DFT results

Sr3AlP3 [Pnma] / HSE06 / calculated energy gap: 1.4 eV
W2Co3Al [Cmmm], -3.6% biaxial strain in the (001) plane, other dimensions held / r2SCAN+SOC / calculated energy gap: 0.0 eV